Calculated properties

Calculations on Zr6RhIn (R-3) with r²SCAN yield a width of hyperbolic range of 0.00 eV and a mean interband ε2 from 800 to 2500 nm of 49. With r²SCAN, we obtain for CaAgGa (Imm2) a width of hyperbolic range of 0.00 eV and a mean interband ε2 from 800 to 2500 nm of 25. With r²SCAN, we obtain for MgPt<sub>2</sub>Zn<sub>6</sub> (C2/m) a width of hyperbolic range of 0.00 eV and a mean interband ε2 from 800 to 2500 nm of 37. With r²SCAN, we obtain for Ca2Pd3Sn4 (Cmce) a width of hyperbolic range of 0.00 eV and a mean interband ε2 from 800 to 2500 nm of 44. With r²SCAN, we obtain for Sr<sub>3</sub>Ag<sub>2</sub>Au (Cmmm) a width of hyperbolic range of 0.00 eV and a mean interband ε2 from 800 to 2500 nm of 4.2. With r²SCAN, we obtain for AgPdSe<sub>2</sub> (R3m) a width of hyperbolic range of 0.00 eV and a mean interband ε2 from 800 to 2500 nm of 25. Calculations on Nb<sub>2</sub>PdAl (P4/mmm) with r²SCAN yield a width of hyperbolic range of 0.00 eV and a mean interband ε2 from 800 to 2500 nm of 50. Calculations on TiMo<sub>5</sub> (Cmmm) with r²SCAN yield a width of hyperbolic range of 0.00 eV and a mean interband ε2 from 800 to 2500 nm of 43. Calculations on SrPd2Ag10 (Fmmm) with r²SCAN yield a width of hyperbolic range of 0.00 eV and a mean interband ε2 from 800 to 2500 nm of 34. With r²SCAN, we obtain for NiPd2Sn4 (R-3m) a width of hyperbolic range of 0.00 eV and a mean interband ε2 from 800 to 2500 nm of 30. With r²SCAN, we obtain for Mg<sub>5</sub>Ga<sub>2</sub>Al (P6<sub>3</sub>/mmc) a width of hyperbolic range of 0.00 eV and a mean interband ε2 from 800 to 2500 nm of 47. With r²SCAN, we obtain for Ba2CuAu3Ge4 (P-4m2) a width of hyperbolic range of 0.00 eV and a mean interband ε2 from 800 to 2500 nm of 27.